DFT results

| Crystal | Space group | Case | Theory | Result |
|---|---|---|---|---|
| TiGaGe | I4_1/amd, tetragonal | spin polarisation off | r2SCAN meta-GGA | density 6.68 g/cm³; cohesive energy 4.25 eV/atom; states at Fermi level 0.54 per eV per atom |
| NaCu2TaS4 | P-42m, tetragonal | - | r2SCAN+rVV10 | density 4.03 g/cm³; cohesive energy 4.63 eV/atom |